DFT results

When cesium plutonium hafnium selenide (Cs2Pu2HfSe6) (space group C2/m) is calculated with r2SCAN+rVV10, the mean Bader charge (Cs) is 0.80 e, the mean Bader charge (Pu) is 1.73 e, the mean Bader charge (Hf) is 2.13 e and the mean Bader charge (Se) is -1.20 e.
We ran DFT-r2SCAN on La6Ti2O5S8 (space group P2_1/m) and found that its mean Bader charge (La) is 2.00 e, its mean Bader charge (Ti) is 2.18 e, its mean Bader charge (O) is -1.28 e and its mean Bader charge (S) is -1.24 e.
We ran DFT-r2SCAN on ReTc2Se4 (space group P1) and found that its mean Bader charge (Re) is 0.71 e, its mean Bader charge (Tc) is 0.63 e and its mean Bader charge (Se) is -0.49 e.
We ran r2SCAN+rVV10 on CsRb2SbI6 (space group R3) and found that its mean Bader charge (Cs) is 0.81 e, its mean Bader charge (Rb) is 0.84 e, its mean Bader charge (Sb) is 1.11 e and its mean Bader charge (I) is -0.60 e.
We ran DFT-r2SCAN on BaTiSiO5 (space group C2/c) and found that its mean Bader charge (Ba) is 1.62 e, its mean Bader charge (Ti) is 2.38 e, its mean Bader charge (Si) is 3.30 e and its mean Bader charge (O) is -1.46 e.
When silver plutonium bromide (Ag5PuBr12) (space group C2/m) is calculated with r2SCAN+rVV10, the mean Bader charge (Ag) is 0.61 e, the mean Bader charge (Pu) is 2.04 e and the mean Bader charge (Br) is -0.43 e.
When cesium cobalt oxide (CsCoO2) (space group Cmce) is calculated with r2SCAN+U, the mean Bader charge (Cs) is 0.86 e, the mean Bader charge (Co) is 1.55 e and the mean Bader charge (O) is -1.20 e.
When Mn3Ni3As2P (space group P-62m) is calculated with DFT-r2SCAN, the mean Bader charge (Mn) is 0.91 e, the mean Bader charge (Ni) is -0.01 e, the mean Bader charge (As) is -0.93 e and the mean Bader charge (P) is -0.84 e.
When Sr4Se3 (space group R-3m) is calculated with r2SCAN+rVV10, the mean Bader charge (Sr) is 1.34 e and the mean Bader charge (Se) is -1.54 e.
When La6Ge3S14 (space group P3) is calculated with DFT-r2SCAN, the mean Bader charge (La) is 1.96 e, the mean Bader charge (Ge) is 1.23 e and the mean Bader charge (S) is -1.10 e.
We ran DFT-r2SCAN on the Ru-Pd-Pt compound RuPd4Pt5 (space group P4/mmm) and found that its mean Bader charge (Ru) is 0.42 e, its mean Bader charge (Pd) is 0.12 e and its mean Bader charge (Pt) is -0.18 e.
We ran r2SCAN+rVV10 on lanthanum iridium antimonide (La3IrSb) (space group Pnma) and found that its mean Bader charge (La) is 1.29 e, its mean Bader charge (Ir) is -2.14 e and its mean Bader charge (Sb) is -1.72 e.